{"compound": "monoclinic Er2Al3Si2", "space_group": "#12", "method": "r2SCAN", "44 component of the elastic stiffness tensor in Voigt notation [GPa]": 95.4, "55 component of the elastic stiffness tensor in Voigt notation [GPa]": 72.0, "66 component of the elastic stiffness tensor in Voigt notation [GPa]": 72.5, "15 component of the elastic stiffness tensor in Voigt notation [GPa]": 5.0, "25 component of the elastic stiffness tensor in Voigt notation [GPa]": 4.2, "35 component of the elastic stiffness tensor in Voigt notation [GPa]": 3.8}
{"compound": "triclinic V2(PO4)3", "space_group": "#2", "method": "r²SCAN+U", "24 component of the elastic stiffness tensor in Voigt notation [GPa]": 7.7, "25 component of the elastic stiffness tensor in Voigt notation [GPa]": 8.5, "26 component of the elastic stiffness tensor in Voigt notation [GPa]": -4.9, "34 component of the elastic stiffness tensor in Voigt notation [GPa]": -1.3, "35 component of the elastic stiffness tensor in Voigt notation [GPa]": 6.8, "36 component of the elastic stiffness tensor in Voigt notation [GPa]": -3.5}